We ran r2SCAN+rVV10 on Li₃K₂I₅ (space group C2/m) and found that its ⟨q_Bader⟩(K) is 0.84 e, its ⟨q_Bader⟩(Li) is 0.90 e and its ⟨q_Bader⟩(I) is -0.87 e. We ran r²SCAN on LaCo2Ru (space group R3m) and found that its ⟨q_Bader⟩(La) is 1.48 e, its ⟨q_Bader⟩(Co) is -0.28 e and its ⟨q_Bader⟩(Ru) is -0.91 e. We ran r²SCAN on Zn₃Pd₁₃ (space group Amm2) and found that its ⟨q_Bader⟩(Pd) is -0.13 e and its ⟨q_Bader⟩(Zn) is 0.57 e. When FeTiSi₂ (space group Pbam) is calculated with r²SCAN, the ⟨q_Bader⟩(Ti) is 1.35 e, the ⟨q_Bader⟩(Fe) is -0.44 e and the ⟨q_Bader⟩(Si) is -0.46 e. When TiHfCuS₄ (space group Imma) is calculated with r²SCAN, the ⟨q_Bader⟩(Cu) is 0.61 e, the ⟨q_Bader⟩(Hf) is 2.19 e, the ⟨q_Bader⟩(Ti) is 1.74 e and the ⟨q_Bader⟩(S) is -1.14 e. When PdNiB (space group P2₁/m) is calculated with r²SCAN, the ⟨q_Bader⟩(Ni) is 0.16 e, the ⟨q_Bader⟩(Pd) is -0.12 e and the ⟨q_Bader⟩(B) is -0.05 e. We ran r2SCAN+rVV10 on C₂H₃BF₄LiN (space group P2₁/c) and found that its ⟨q_Bader⟩(Li) is 0.92 e, its ⟨q_Bader⟩(B) is 2.52 e, its ⟨q_Bader⟩(C) is 0.54 e, its ⟨q_Bader⟩(N) is -1.41 e, its ⟨q_Bader⟩(H) is 0.12 e and its ⟨q_Bader⟩(F) is -0.87 e. When CaSr₃O₄ (space group Pm3̄m) is calculated with r²SCAN, the ⟨q_Bader⟩(Sr) is 1.52 e, the ⟨q_Bader⟩(Ca) is 1.55 e and the ⟨q_Bader⟩(O) is -1.53 e. When La4MgNi2 (space group Cc) is calculated with r²SCAN, the ⟨q_Bader⟩(La) is 0.84 e, the ⟨q_Bader⟩(Mg) is 0.16 e and the ⟨q_Bader⟩(Ni) is -1.76 e. When CsBeScTe3 (space group Cmcm) is calculated with r2SCAN+rVV10, the ⟨q_Bader⟩(Cs) is 0.78 e, the ⟨q_Bader⟩(Be) is 1.53 e, the ⟨q_Bader⟩(Sc) is 1.71 e and the ⟨q_Bader⟩(Te) is -1.34 e. When TlPbPS4 (space group P21/m) is calculated with r2SCAN+rVV10, the ⟨q_Bader⟩(Tl) is 0.68 e, the ⟨q_Bader⟩(Pb) is 1.15 e, the ⟨q_Bader⟩(P) is 1.57 e and the ⟨q_Bader⟩(S) is -0.85 e. When Ta₅HfC₆ (space group C2/m) is calculated with r²SCAN, the ⟨q_Bader⟩(Hf) is 2.03 e, the ⟨q_Bader⟩(Ta) is 2.01 e and the ⟨q_Bader⟩(C) is -2.01 e. We ran r²SCAN on Al₃AuLa₂ (space group Fmmm) and found that its ⟨q_Bader⟩(La) is 1.44 e, its ⟨q_Bader⟩(Au) is -2.18 e and its ⟨q_Bader⟩(Al) is -0.24 e. We ran r²SCAN on InCuPdBa (space group R3m) and found that its ⟨q_Bader⟩(Ba) is 1.24 e, its ⟨q_Bader⟩(Pd) is -0.94 e, its ⟨q_Bader⟩(Cu) is -0.35 e and its ⟨q_Bader⟩(In) is 0.05 e. We ran r2SCAN+rVV10 on H₃PO₄ (space group P2₁/c) and found that its ⟨q_Bader⟩(H) is 0.68 e, its ⟨q_Bader⟩(P) is 3.89 e and its ⟨q_Bader⟩(O) is -1.48 e. When AlZnPtRu (space group F4̄3m) is calculated with r²SCAN, the ⟨q_Bader⟩(Ru) is -0.96 e, the ⟨q_Bader⟩(Pt) is -1.70 e, the ⟨q_Bader⟩(Zn) is 0.55 e and the ⟨q_Bader⟩(Al) is 2.12 e. We ran r²SCAN on ZnTaNbO6 (space group P-31c) and found that its ⟨q_Bader⟩(Zn) is 1.46 e, its ⟨q_Bader⟩(Ta) is 2.98 e, its ⟨q_Bader⟩(Nb) is 2.85 e and its ⟨q_Bader⟩(O) is -1.21 e. When Ni₃Fe (space group Cmmm) is calculated with r²SCAN, the ⟨q_Bader⟩(Fe) is 0.40 e and the ⟨q_Bader⟩(Ni) is -0.13 e. We ran r²SCAN on AlGa₂Ti₆ (space group P6̄2m) and found that its ⟨q_Bader⟩(Ti) is 0.85 e, its ⟨q_Bader⟩(Ga) is -1.68 e and its ⟨q_Bader⟩(Al) is -1.73 e. When Bi3O4At (space group P4/mmm) is calculated with r²SCAN, the ⟨q_Bader⟩(Bi) is 1.87 e, the ⟨q_Bader⟩(O) is -1.26 e and the ⟨q_Bader⟩(At) is -0.58 e. When Fe₄Cu₃LaO₁₂ (space group Im3̄) is calculated with r2SCAN+U, the ⟨q_Bader⟩(La) is 2.14 e, the ⟨q_Bader⟩(Cu) is 1.32 e, the ⟨q_Bader⟩(Fe) is 1.92 e and the ⟨q_Bader⟩(O) is -1.15 e. We ran r2SCAN+rVV10 on Cs₂Se₃ (space group Cmc2₁) and found that its ⟨q_Bader⟩(Cs) is 0.78 e and its ⟨q_Bader⟩(Se) is -0.52 e. We ran r²SCAN on La₅O₁₀Te₂I₃ (space group C2/m) and found that its ⟨q_Bader⟩(La) is 2.15 e, its ⟨q_Bader⟩(Te) is 2.28 e, its ⟨q_Bader⟩(I) is -0.68 e and its ⟨q_Bader⟩(O) is -1.33 e. We ran r²SCAN on tetragonal tungsten bronze Nb₅Sr₃O₁₅ and found that its ⟨q_Bader⟩(Sr) is 1.68 e, its ⟨q_Bader⟩(Nb) is 2.84 e and its ⟨q_Bader⟩(O) is -1.28 e. When Au₂GdLi (space group P6₃/mmc) is calculated with r²SCAN, the ⟨q_Bader⟩(Li) is 0.86 e, the ⟨q_Bader⟩(Gd) is 1.65 e and the ⟨q_Bader⟩(Au) is -1.26 e. We ran r²SCAN on Ir₄CoFe (space group Cmc2₁) and found that its ⟨q_Bader⟩(Fe) is 0.77 e, its ⟨q_Bader⟩(Co) is 0.43 e and its ⟨q_Bader⟩(Ir) is -0.30 e. We ran r²SCAN on W₂VTa (space group F4̄3m) and found that its ⟨q_Bader⟩(Ta) is 0.50 e, its ⟨q_Bader⟩(V) is 0.71 e and its ⟨q_Bader⟩(W) is -0.60 e. We ran r2SCAN+rVV10 on SnCaCs₂Br₆ (space group Fm3̄m) and found that its ⟨q_Bader⟩(Cs) is 0.88 e, its ⟨q_Bader⟩(Ca) is 1.54 e, its ⟨q_Bader⟩(Sn) is 1.24 e and its ⟨q_Bader⟩(Br) is -0.76 e. We ran r²SCAN on FeY₂Si (space group Amm2) and found that its ⟨q_Bader⟩(Y) is 1.51 e, its ⟨q_Bader⟩(Fe) is -1.22 e and its ⟨q_Bader⟩(Si) is -1.79 e. When Au₂Rh₂Sr₃Ge₄ (space group Immm) is calculated with r²SCAN, the ⟨q_Bader⟩(Sr) is 1.42 e, the ⟨q_Bader⟩(Rh) is -0.62 e, the ⟨q_Bader⟩(Au) is -1.03 e and the ⟨q_Bader⟩(Ge) is -0.24 e. When Rh₃NiMg₄ (space group R3̄m) is calculated with r²SCAN, the ⟨q_Bader⟩(Mg) is 1.58 e, the ⟨q_Bader⟩(Ni) is -1.07 e and the ⟨q_Bader⟩(Rh) is -1.75 e. We ran r²SCAN on Pd₅CaB₂ (space group Immm) and found that its ⟨q_Bader⟩(Ca) is 1.44 e, its ⟨q_Bader⟩(Pd) is -0.34 e and its ⟨q_Bader⟩(B) is 0.14 e.